Calculated properties

| formula | symmetry | functional | result |
|---|---|---|---|
| Zr₁₀In₃Sb₃ | P-62m | r2SCAN meta-GGA | field gradient Vzz (In) 10.3 ×10²¹ V/m²; field gradient's asymmetry (In) 0.72; quadrupole coupling size (In) 193 MHz; highest NQR line (In) 30.7 MHz; field gradient Vzz (Sb) -9.65 ×10²¹ V/m²; field gradient's asymmetry (Sb) 0.93 |
| ScTi₂ | P-62m | r2SCAN meta-GGA | field gradient Vzz (Sc) 1.04 ×10²¹ V/m²; field gradient's asymmetry (Sc) 0.18; quadrupole coupling size (Sc) 5.53 MHz; highest NQR line (Sc) 1.18 MHz |
| CaPb(CO3)2 | R-3 | r2SCAN meta-GGA | field gradient Vzz (Ca) -1.17 ×10²¹ V/m²; field gradient's asymmetry (Ca) 0.00; quadrupole coupling size (Ca) 1.16 MHz; highest NQR line (Ca) 0.248 MHz; field gradient Vzz (Pb) -4.34 ×10²¹ V/m²; field gradient's asymmetry (Pb) 0.00 |
| Rb₂RaBr₄ | I-42d | r2SCAN+rVV10 | field gradient Vzz (Br) 4.40 ×10²¹ V/m²; field gradient's asymmetry (Br) 0.60; quadrupole coupling size (Br) 32.8 MHz; highest NQR line (Br) 17.4 MHz |
| Ti2V2Ga3 | Cmmm | r2SCAN meta-GGA | field gradient Vzz (Ti) 2.91 ×10²¹ V/m²; field gradient's asymmetry (Ti) 0.40; quadrupole coupling size (Ti) 17.4 MHz; highest NQR line (Ti) 3.66 MHz; field gradient Vzz (V) -1.39 ×10²¹ V/m²; field gradient's asymmetry (V) 0.84 |
| TaNb₂B₄ | Immm | r2SCAN meta-GGA | field gradient Vzz (Ta) -11.8 ×10²¹ V/m²; field gradient's asymmetry (Ta) 0.86; quadrupole coupling size (Ta) 905 MHz; highest NQR line (Ta) 179 MHz; field gradient Vzz (Nb) -2.24 ×10²¹ V/m²; field gradient's asymmetry (Nb) 0.31 |
| PtGaAl₄ | I4₁/amd | r2SCAN meta-GGA | field gradient Vzz (Ga) 0.69 ×10²¹ V/m²; field gradient's asymmetry (Ga) 0.00; quadrupole coupling size (Ga) 2.86 MHz; highest NQR line (Ga) 1.43 MHz; field gradient Vzz (Al) -2.22 ×10²¹ V/m²; field gradient's asymmetry (Al) 0.79 |
| Sc₃AuC | Imma | r2SCAN meta-GGA | field gradient Vzz (C) -0.20 ×10²¹ V/m²; field gradient's asymmetry (C) 0.37 |
| Cs2Mn3PuF12 | C2/m | r2SCAN+U | field gradient Vzz (Cs) -1.16 ×10²¹ V/m²; field gradient's asymmetry (Cs) 0.58; quadrupole coupling size (Cs) 0.096 MHz; highest NQR line (Cs) 0.020 MHz |
| Ce2TcNi3Si4 | P-4m2 | r2SCAN meta-GGA | field gradient Vzz (Tc) 2.41 ×10²¹ V/m²; field gradient's asymmetry (Tc) 0.00; quadrupole coupling size (Tc) 7.51 MHz; highest NQR line (Tc) 1.25 MHz |
| Hf₂Ni₂Rh₄B | I4/mmm | r2SCAN meta-GGA | field gradient Vzz (Hf) -4.12 ×10²¹ V/m²; field gradient's asymmetry (Hf) 0.00; quadrupole coupling size (Hf) 336 MHz; highest NQR line (Hf) 71.9 MHz; field gradient Vzz (Ni) 0.77 ×10²¹ V/m²; field gradient's asymmetry (Ni) 0.00 |
| Mn2Ru(CN)6 | P-31m | r2SCAN meta-GGA | field gradient Vzz (Mn) 0.195 ×10²¹ V/m²; field gradient's asymmetry (Mn) 0.00; quadrupole coupling size (Mn) 1.55 MHz; highest NQR line (Mn) 0.466 MHz; field gradient Vzz (Ru) -2.93 ×10²¹ V/m²; field gradient's asymmetry (Ru) 0.00 |